First-principles data

| Formula | Symmetry | System | Method | Remark | Result |
|---|---|---|---|---|---|
| ScTiNi2Pt4 | I4/mmm | - | r2SCAN | - | cell volume per atom 14.3 Å³/atom |
| zirconium tin selenide (Zr3Sn2Se8) | C2/m | point defect V_{Sn}, at the allowed chemical potentials that minimize its formation energy | r²SCAN+rVV10 with HSE06 band edges | further charges may be stable | formation energy in the +2 charge state with the Fermi level at the valence band maximum 1.93 eV; formation energy in the 0 charge state with the Fermi level at the valence band maximum 1.05 eV; formation energy in the -2 charge state with the Fermi level at the valence band maximum 1.16 eV |
| rubidium thorium fluoride (Rb3ThF7) | Cm | - | r2SCAN | - | mean atoms-in-molecules (AIM) charge on Rb 0.91 e; mean atoms-in-molecules (AIM) charge on Th 2.98 e; mean atoms-in-molecules (AIM) charge on F -0.82 e |
| K2SiP2 | Ibam | - | r²SCAN+rVV10 and r²SCAN | - | electron polaron coupling constant α 1.66; e⁻ polaron binding energy 50 meV; polaron mass for electrons 1.0 m0; hole Fröhlich coupling constant 2.19; binding energy of the hole polaron 64 meV; hole-polaron mass m_pol 1.7 m0 |
| BaHfN2(001) covered by Ho(10-10) | - | - | r²SCAN+rVV10 | this method failed a lab check: work of separation | work per unit area to separate the interface into two free surfaces 1.31 J/m2 |
| Rb3ICl2 | P-3m1 | - | r²SCAN+rVV10 | - | m_e* (DOS) 0.41 m0; electron effective density of states (Nc) at 300 K 6.5e+18 per cm³; energy offset of the second conduction band from the first 1.40 eV; hole effective mass m_h* 3.3 m0; valence band DOS mass 6.1 m0; effective valence band density of states (300 K) 3.8e+20 per cm³ |
| La6Ru2RhAu | R3 | - | r2SCAN | - | ⟨V_Bader⟩(La) 28.5 Å3; ⟨V_Bader⟩(Ru) 32.4 Å3; ⟨V_Bader⟩(Rh) 31.3 Å3; ⟨V_Bader⟩(Au) 35.2 Å3 |
| Sn2As2STe4 | P-3m1 | on the lattice of Sn2Sb2STe4 | HSE06 | - | computed band gap 0.51 eV |